First-principles data

## Zn₅Cu₆Si (Cmmm)
r2SCAN meta-GGA results
field gradient Vzz (Si): -0.23 ×10²¹ V/m²
field gradient's asymmetry (Si): 0.25

## gaspéite (nickel(II) carbonate)
r2SCAN+U results
energy above hull: 0.0 meV/atom
density: 4.38 g/cm³
lab value: density = 4.39 g/cm³ (anhydrous)